{"compound": "Mg2SiS4", "space_group": "No. 227", "method": "r2SCAN+rVV10", "bulk modulus [GPa]": 85}
{"compound": "Cu2TiS3", "space_group": "No. 11", "method": "r2SCAN+rVV10", "mean Bader basin volume (Cu) [Å³]": 12.2, "mean Bader basin volume (Ti) [Å³]": 9.2, "mean Bader basin volume (S) [Å³]": 24.5}
{"compound": "VMnZn", "space_group": "No. 107", "method": "GGA-PBEsol", "elastic Debye temperature [K]": 467.2}
{"compound": "Si2(CN2)N2", "space_group": "No. 41", "system": "Si monovacancy", "method": "r2SCAN with HSE06 band edges", "transition level above valence band (-3/-4) [eV]": 4.33, "transition level below conduction band (-3/-4) [eV]": 1.44}